DFT results

compound  space group  system  theory  cleaving energy [J/m2]
SeSiZn3  P3m1  nanosheet, number of layers: 1  r²SCAN+D3(BJ)  0.40
ordered InSe0.75S0.25  Cm  nanosheet, number of layers: 1  MACE-MPA-0+D3(BJ) (machine-learned potential)  0.29
GaSeTeTl  R3m  nanosheet, 4L  MACE-MPA-0+D3(BJ) (machine-learned potential)  0.45
Bi2O4Sr  C2/m  nanosheet, number of layers: 1  PET-OMAD-S+D3(BJ) (machine-learned potential)  0.69